Computed values

Crystal & Space group & Functional & Remark & Result \\
\hline
CdUF6 & Fm-3m & r2SCAN+rVV10 & the magnetic order is undecided & net magnetic moment μ 0.25 μ_B/atom \\
LiInNpCl$_6$ & P$\bar{3}$1c, trigonal & HSE06 & - & calculated minimum direct energy gap 2.12 eV \\
IrCuZn & C2/m, monoclinic & r²SCAN & - & 450 nm reflectance 57 %; 550 nm reflectance 56 %; 633 nm reflectance 57 %; 650 nm reflectance 57 % \\
Y6InTe5 & C2/m & r2SCAN+rVV10 & - & DOS at the Fermi level (SOC included) 0.42 per eV per atom \\